First-principles data

## Pd6Ag5Zn (space group No. 65)
r2SCAN results
resistivity–mean free path product along the worst axis: 13.0 ×10⁻¹⁶ Ω m²

## Ba4IrSn (space group C2/c)
r2SCAN results
resistivity–mean free path product along the worst axis: 93.8 ×10⁻¹⁶ Ω m²
current spin polarisation P: 13 %

## Mg2Ga2Al3 (space group No. 65)
r2SCAN results
resistivity–mean free path product along the worst axis: 9.33 ×10⁻¹⁶ Ω m²

## ZnGa3Sn (space group No. 11)
r2SCAN results
resistivity–mean free path product along the worst axis: 17.7 ×10⁻¹⁶ Ω m²